Calculated properties

Crystal  Symmetry  Case  Functional  Remark  Result
shcherbinaite (V2O5)  -  vanadium-site silicon (Si_V)  DFT-HSE06  further charges may be stable  transition level above valence band (+2/+1) 1.39 eV; transition level below conduction band (+2/+1) 1.99 eV; transition level above valence band (+1/0) 1.80 eV; transition level below conduction band (+1/0) 1.57 eV; transition level above valence band (0/-1) 2.16 eV; transition level below conduction band (0/-1) 1.21 eV
CaMn4Al8  I4/mmm  Ni substituting for Mn, 12.5% Ni  DFT-r2SCAN  -  lattice constant a 8.854 Å; lattice constant c 5.202 Å